When Pd6Mg2B in Fm-3m, #225 is calculated with SevenNet-l3i5 (machine-learned potential), the volume of the conventional unit cell is 540.6 Å³ and the number of atoms in the cell is 36.